## CaMg2Al2Se6 [P1]
PET-OMat-S (machine-learned potential) results
ΔEf: -1.13 eV/atom

## C26H34N8NiO6S2 [P-1]
r2SCAN+rVV10 results
ΔEf: -0.14 eV/atom

## AlV5C2 [Immm]
r²SCAN results
ΔEf: -0.47 eV/atom

## V4GaC2 [P63/mmc]
r²SCAN results
ΔEf: -0.58 eV/atom

## Ga6Pt3La2 [P-62m]
r²SCAN results
ΔEf: -0.88 eV/atom

## Bi2Sc3 [R-3m]
r2SCAN+rVV10 results
ΔEf: -0.57 eV/atom

## Y1.5Sc4.5WO12 [R-3], random alloy
r²SCAN results
ΔEf: -3.56 eV/atom

## Sn5Mg2S5Se2 [R3m]
GGA-PBEsol results
ΔEf: -0.69 eV/atom